First-principles data

compound	space group	functional	remark	result
BiBa3O	Pm-3m, No. 221	r2SCAN+rVV10	-	unit cell volume 158.5 Å³; number of formula units Z 1; volume per atom 31.70 Å³
Ta3S2	I4/mmm, No. 139	rVV10	doubtful: two programs disagree under rVV10	cell volume V (10 atoms) 181.5 Å³
Al2NiRu	P4/mmm, No. 123	DFT-LDA	-	unit-cell volume 48.77 Å³; number of atoms in the cell 4; volume per atom 12.19 Å³
Li	Fm-3m, No. 225	r²SCAN	-	conventional cell volume 84.41 Å³; number of atoms in the cell 4
V15Sr24SbO64	R3m, No. 160	r²SCAN	-	volume of the conventional unit cell (hexagonal axes, 312 atoms) 4418 Å³
Fe2CrScC	P4/mmm, No. 123	DFT-LDA	-	unit cell volume 54.41 Å³; number of formula units Z 1
HgLi6I8	Fm-3m, No. 225	r2SCAN+rVV10	-	unit-cell volume 1715 Å³; number of formula units Z 4
Al3In5Sb8	Cm, No. 8	MACE-MPA-0 (machine-learned potential)	-	unit cell volume 1075 Å³; number of formula units Z 2
Bi2Ti3ScP2	P3m1, No. 156	PET-MAD-S 1.6 (machine-learned potential)	-	cell volume 156.3 Å³; number of atoms in the cell 8; volume per atom 19.54 Å³
OsSrF6	R-3, No. 148	r²SCAN	-	conventional cell volume (hexagonal axes) 311.3 Å³; number of formula units Z 3
InCa2Sb13	Fm-3m, No. 225	r2SCAN+rVV10	-	volume of the unit cell 1895 Å³; number of atoms in the cell 64
BaCu4Se3	Cmcm	r²SCAN	-	cell volume V 640.7 Å³; number of formula units Z 4
Sn5Al2Ca5	C2/m, No. 12	r²SCAN	-	cell volume V (Z = 2) 655.4 Å³
PbAl2O4	Ama2	r²SCAN	-	volume of the conventional unit cell 398.4 Å³; number of atoms in the cell 28
LaOsO5	C2/c	r²SCAN	-	conventional cell volume (28 atoms) 428.4 Å³
rhombohedral CuLaO3	-	vdW-DF-cx	-	cell volume (hexagonal axes) 344.3 Å³; number of formula units Z 6
In2Pt4Mn2Dy	P63/mmc, No. 194	GGA-PBE	-	unit-cell volume (Z = 2) 345.4 Å³
Ti2AgIn4	I4/mmm	r²SCAN	-	volume of the conventional unit cell (14 atoms) 305.1 Å³
K2MgMo2O8·2H2O	P-1, No. 2	r2SCAN+rVV10	-	volume of the conventional unit cell (19 atoms) 242.8 Å³; volume per atom 12.78 Å³
YKPo2	P63/mmc, No. 194	PET-MAD-S 1.6 (machine-learned potential)	-	cell volume (Z = 2) 300.7 Å³
Hf3Ti12WO32	P1	HSE	-	unit-cell volume 510.7 Å³; number of atoms in the cell 48
Ru2YGeP	I4mm, No. 107	HSE	-	cell volume 163.6 Å³; number of formula units Z 2; volume per atom 16.36 Å³
Pt5Cs	P6/mmm, No. 191	GGA-PBE	-	volume of the conventional unit cell (Z = 1) 121.5 Å³; volume per atom 20.25 Å³
GaCuBaP2	Pmc21, No. 26	r²SCAN	-	conventional cell volume (20 atoms) 408.6 Å³
GaAlPSb	Pm, No. 6	MACE-MPA-0 (machine-learned potential)	-	cell volume 199.5 Å³; number of formula units Z 2
cubic Li3Bi	Fm-3m	PET-MAD-S 1.6 (machine-learned potential)	-	unit cell volume 300.0 Å³; number of atoms in the cell 16; volume per atom 18.75 Å³
LaFe2Si2	I4/mmm	r²SCAN	-	cell volume V (Z = 2) 171.5 Å³
Ag2YLiSb2	P-3m1, No. 164	r²SCAN	-	cell volume 133.3 Å³; number of atoms in the cell 6; volume per atom 22.21 Å³
ZnTi2MoO8	P2/c	r2SCANh	-	volume of the unit cell 251.3 Å³; number of atoms in the cell 24
Al2Ga4MnTa	P4/mmm, No. 123	r²SCAN	-	unit cell volume 120.5 Å³; number of formula units Z 1
Cs2PtI3F3	Fmm2	optB88-vdW	-	unit-cell volume (36 atoms) 1173 Å³
ZnBa3O	Pm-3m, No. 221	r2SCAN+rVV10	-	unit cell volume 159.8 Å³; number of atoms in the cell 5